Simulation summary

[HSE06] orthorhombic W2Se3Te (space group Imm2, No. 44): calculated band gap Eg = 1.32 eV
[HSE06] C8H10ClN3O (space group P-1): calculated band gap Eg = 3.70 eV